First-principles data

Crystal & Space group & System & Functional & Remark & Result \\
\hline
Zn3SnO & Pm-3m & - & PET-OMat-S (machine-learned potential) & without LO-TO splitting & highest zone-center phonon 231 cm-1 \\
CsNiBr3 & P63/mmc & - & r²SCAN+U+rVV10 & - & electron mass (in the ab plane) 5.8 m_e; electron mass (along c) 17 m_e \\
GeO$_8$Sn$_3$ & P$\bar{4}$m2 & +2% biaxial (110) strain at constant perpendicular cell length & N12 & - & mean electronic relative permittivity 4.215; long-wavelength refractive index (mean over directions) 2.053 \\
Bi$_2$S$_4$Sb$_4$Se$_3$Te$_4$Zn$_2$ & P$\bar{3}$m1 & point defect Vac$_{\mathrm{Zn}}$ (q = 0), Zn-rich regime & r²SCAN+rVV10 & - & formation energy 3.07 eV \\
C$_3$H$_3$KO$_3$ & P2$_1$/c & - & r²SCAN+rVV10 shifted to the HSE06 gap & - & onset of direct absorption at 1 per μm 4.62 eV; computed onset above band gap 0.44 eV; onset of direct absorption at 10 per μm 5.72 eV; direct absorption at 589 nm 0.00 per μm; efficiency of an ideal solar cell 0.5 μm thick by direct absorption 0.0 % \\
Mg3Pd2AuGa3 & P-62m & - & DFT-r2SCAN & - & electrons per atom (filled shells, Pd 4d) 9.5; band centre from the Fermi level (filled shells, Pd 4d) -3.40 eV; electrons per atom (filled shells, Au 5d) 9.6; band centre from the Fermi level (filled shells, Au 5d) -5.49 eV; electrons per atom (filled shells, Ga 4s) 1.5; band centre from the Fermi level (filled shells, Ga 4s) -6.34 eV \\
Mo$_2$S$_2$SeTe & - & two-dimensional crystal, isotropic in-plane strain of +0.8% & MGGAC & - & electron effective mass 0.53 m_e \\
Ba$_2$FFeO$_3$ & P4/nmm & - & r²SCAN+U & - & electrons per atom (filled shells, Ba 5p) 5.9; band centre from the valence band top (filled shells, Ba 5p) -11.04 eV; electrons per atom (filled shells, Fe 3d) 5.8; band centre from the valence band top (filled shells, Fe 3d) -5.22 eV; electrons per atom (filled shells, O 2p) 5.3; band centre from the valence band top (filled shells, O 2p) -1.90 eV \\